DFT results

HfIrZn [Pnma], (101) surface | r2SCAN | surface energy per unit area: 1.68 J/m²
Hf6N2O [P-31m] | rMS-RPBEl | volume: 15.4 A^3/atom
cotunnite (PbCl2) [Pnma], (100) surface, ending in Cl over Pb and Cl, from the bulk band edges | HSE06 | E_vac − E_VBM: 7.97 eV
LuAgO [P4/nmm] | SevenNet-l3i5 (machine-learned potential) (remark: without LO-TO splitting) | highest-frequency Γ mode without LO–TO splitting: 486 cm-1
CdGaON [Pca21], Li on Cd's site | r2SCAN with HSE06 band edges | number of unpaired spins in charge state 0: 1 | number of unpaired spins in charge state -1: 0.00
CaLaGe [P-62m] | r2SCAN | nearest-neighbour bond length d(Ca–Ge): 3.06 Å | nearest-neighbour bond length d(La–Ge): 3.23 Å
K2SrPa2O7 [I4/mmm] | r2SCAN | nearest-neighbour bond length d(Pa–O): 2.02 Å | nearest-neighbour bond length d(K–O): 2.61 Å | nearest-neighbour bond length d(Sr–O): 2.88 Å
Y2Sc2BiSe3 [Cmmm] | PET-MAD-S 1.6 (machine-learned potential) | volume: 23.9 A^3/atom
orthorhombic BaF2 [Pnma], conduction electrons | r2SCAN + spin-orbit coupling | S at carrier concentration 1e+18 cm⁻³ and T = 300 K: -462 uV/K | S at carrier concentration 1e+19 cm⁻³ and T = 300 K: -267 uV/K | S at carrier concentration 1e+20 cm⁻³ and T = 300 K: -101 uV/K | S at carrier concentration 1e+21 cm⁻³ and T = 300 K: -33 uV/K
MgZnHfTiN4 [P2/m], +2.4% (001) biaxial strain | AM05+U+SOC | calculated band gap: 0.65 eV
TeSe2 [R-3m] | r2SCAN+rVV10 shifted to the HSE06 gap | long-wavelength limit of the optical refractive index n∞: 4.66 | optical dielectric constant: 21.7 | 589 nm refractive index: 5.54 | birefringence Δn at long wavelengths: 0.475 | 589 nm birefringence: 0.339 | absorption threshold for vertical transitions at α = 1 μm⁻¹: 0.85 eV
Cs2SrZn2S4 [C2/m] | r2SCAN+rVV10 | energy above the convex hull: 16 meV atom⁻¹ | cohesive energy: 3.62 eV atom⁻¹ | crystallographic density Dx: 4.12 g cm⁻³